According to PBEsol+DMFT, W4Mo3 (#166) (-2.4% biaxial strain in the (0001) plane) has an electronic heat capacity coefficient of 8.295 mJ/(mol K²).